Ni2PtUO8 [Cmmm] was studied in r²SCAN+U, where its cell volume equals 270.7 Å³ and its number of formula units Z equals 2.

Within HISS+SOC, La2Pd2ZnHgGa4 [C222] is found to have a cell volume (20 atoms) of 405.1 Å³ and a volume per atom of 20.25 Å³.

Within PBE+D3(BJ), InSbSeTe2 [R3m] is found to have a cell volume (hexagonal axes, 15 atoms) of 436.6 Å³.

Within r2SCAN meta-GGA, Y6Se11 [Pm] is found to have a cell volume of 404.9 Å³ and a number of formula units Z of 1.

LiFeP2O7 [P2_1] was studied in CHGNet 0.3.0 (machine-learned potential), where its cell volume equals 270.5 Å³ and its number of atoms in the cell equals 22.

L12 Ni3Pt [Pm-3m] was studied in DFT-LDA, where its cell volume equals 45.15 Å³, its number of formula units Z equals 1 and its volume per atom equals 11.29 Å³.

Within GGA-PBEsol, Zr2TaMoSi4 [Pmm2] is found to have a cell volume of 131.5 Å³, a number of atoms in the cell of 8 and a volume per atom of 16.43 Å³.

AgGaS2 [P3m1] was studied in r2SCAN meta-GGA, where its cell volume equals 75.52 Å³ and its number of formula units Z equals 1.

RuRh3Al4 [Pmmm] was studied in r2SCAN meta-GGA, where its cell volume (Z = 1) equals 105.4 Å³.

Hf2Mo3 [R-3m] was studied in GGA-PBEsol, where its cell volume (hexagonal axes, 15 atoms) equals 257.6 Å³.

K2NiF4-type Ca2GeO4 was studied in HSE06 hybrid DFT, where its cell volume (14 atoms) equals 163.4 Å³ and its volume per atom equals 11.67 Å³.

TiFeCo2 [Fm-3m] was studied in r2SCAN meta-GGA, where its cell volume (16 atoms) equals 197.4 Å³.